{"compound": "CuAsSe₂", "space_group": "Pnma", "system": "nanosheet, thickness of 2 layers", "method": "r2SCAN+rVV10", "cleavage energy Ecl [J/m²]": 0.61}
{"compound": "VOF₂", "space_group": "Imm2", "system": "nanosheet, thickness of 3 layers", "method": "BEEF-vdW", "cleavage energy Ecl [J/m²]": 0.23}
{"compound": "PbAt2", "space_group": "P63mc", "system": "sheet, 1 layer", "method": "rVV10", "cleavage energy Ecl [J/m²]": 0.29}
{"compound": "In2Te3", "space_group": "C2/m", "system": "sheet, 1 layer", "method": "r2SCAN+D3(BJ)", "cleavage energy Ecl [J/m²]": 0.25}